- AcPmNa2Te4 [P2/m]: r²SCAN+rVV10 electron DOS effective mass 0.72 m0, Nc at room temperature 1.5e+19 cm⁻³, energy difference between the first and second conduction bands 0.07 eV, effective mass of holes 0.92 m0, valence-band density-of-states effective mass 2.4 m0, effective valence band density of states (300 K) 9.5e+19 cm⁻³
- C12H18O5 [Pc]: r²SCAN+rVV10 electron DOS effective mass 7.5 m0, Nc at room temperature 5.2e+20 cm⁻³, energy difference between the first and second conduction bands 0.01 eV, effective mass of holes 6.3 m0, valence-band density-of-states effective mass 6.2 m0, effective valence band density of states (300 K) 3.9e+20 cm⁻³
- BaAgKCl4 [P2_1/m]: r²SCAN+rVV10 electron DOS effective mass 0.49 m0, Nc at room temperature 8.7e+18 cm⁻³, energy difference between the first and second conduction bands 1.16 eV, effective mass of holes 2.3 m0, valence-band density-of-states effective mass 6.5 m0, effective valence band density of states (300 K) 4.1e+20 cm⁻³
- Tm2ErK3Se6 [C2/m]: r²SCAN+rVV10 electron DOS effective mass 1.3 m0, Nc at room temperature 3.9e+19 cm⁻³, energy difference between the first and second conduction bands 0.36 eV, effective mass of holes 0.69 m0, valence-band density-of-states effective mass 1.3 m0, effective valence band density of states (300 K) 3.9e+19 cm⁻³